Calculated properties

| Formula | Space group | Case | Method | Result |
|---|---|---|---|---|
| KMnSe2O8 | P-1 | - | r2SCAN | potassium phonon band centre 107 1/cm; manganese phonon band centre 270 1/cm; selenium phonon band centre 332 1/cm; oxygen phonon band centre 441 1/cm |
| C7H4N2F2 | P-1 | - | r2SCAN+rVV10 | elastic modulus c44 7.5 GPa; elastic modulus c55 4.5 GPa; elastic modulus c66 9.5 GPa; elastic modulus c14 -2.8 GPa; elastic modulus c15 0.6 GPa; elastic modulus c16 -2.0 GPa |
| Ce8CN3Cl4 | R-3m | - | r2SCAN | mean atoms-in-molecules (AIM) basin volume for Ce 21.7 Å³; mean atoms-in-molecules (AIM) basin volume for C 17.1 Å³; mean atoms-in-molecules (AIM) basin volume for N 14.4 Å³; mean atoms-in-molecules (AIM) basin volume for Cl 25.2 Å³ |
| Mg3Ca3Sr2 | Immm | - | r2SCAN | relative change in magnetic moment per unit volumetric strain, (dM/M)/(dV/V) 0.07; K 18.9 GPa |
| BaSrNi4Ge2 | P-6m2 | (10-11) surface, ending in Ni over Ni and Sr and, on the other side, ending in Ge over Ni | r2SCAN | γ_avg 1.24 J m-2; mean tensile surface stress averaged over in-plane directions 0.6 N/m |
| SnMg3Se4(100) surface | I-42m | thickness t = 6.1 Å | HSE06 | computed direct band gap 1.782 eV |
| Hg1201 (Ba2CuHgO4) | P4/mmm | - | r2SCAN+U | net magnetic moment μ 0.00 μB/atom |
| Ti8N7 | Fm-3m | - | r2SCAN | density ρ 5.29 g/cc; energy relative to competing phases 18 meV per atom; energy of cohesion 6.59 eV atom⁻¹; density of states at the Fermi level 0.64 per eV per atom |